formula & space group & method & result \\
\hline
ZnCuPt2 & Fm-3m & PET-OMAD-S (machine-learned potential) & volume of the unit cell 216.0 Å³; number of atoms in the cell 16 \\
PuAcLi2Se4 & P2/m & r²SCAN+rVV10 & volume of the unit cell (Z = 1) 206.6 Å³ \\
Ga3P2As & P-3m1 & PET-OMAD-S (machine-learned potential) & volume of the unit cell 103.3 Å³; number of formula units Z 1 \\
PdRaO3 & P6_3mc & PBEsol & volume of the unit cell (10 atoms) 155.1 Å³; volume per atom 15.51 Å³ \\
V2TiTlF10 & Fdd2 & PBE+U & volume of the unit cell (Z = 8) 1743 Å³ \\
TaSe2H & Cm & HSE06+D3 & volume of the unit cell (8 atoms) 135.0 Å³ \\
MgSrO2 & Cmcm & MACE-MPA-0 (machine-learned potential) & volume of the unit cell 229.8 Å³; number of atoms in the cell 16 \\
Ba4SeSTe2 & Pmm2 & r²SCAN & volume of the unit cell 315.3 Å³; number of atoms in the cell 8 \\
ScMgTe2I & I-4m2 & PET-MAD-S 1.6+D3(BJ) (machine-learned potential) & volume of the unit cell (Z = 2) 341.6 Å³ \\
W9CsN12 & P-62m & r²SCAN & volume of the unit cell 287.1 Å³; number of formula units Z 1; volume per atom 13.05 Å³ \\
CoNiCu6 & P4/mmm & EAM (force field) & volume of the unit cell (Z = 1) 93.01 Å³; volume per atom 11.63 Å³ \\
Cd(OH)Cl & P63mc & r²SCAN+rVV10 & volume of the unit cell 117.8 Å³; number of formula units Z 2 \\